{"formula": "monoclinic Fe2AcI8", "sg": "Cm", "xc": "r²SCAN+U+rVV10", "Neel temperature [K]": 24, "mean field temperature [K]": 39, "Curie Weiss temperature [K]": -48, "magnon bandwidth [meV]": 5.2, "fastest magnon speed [km/s]": 2.6, "slowest magnon speed [km/s]": 1.8}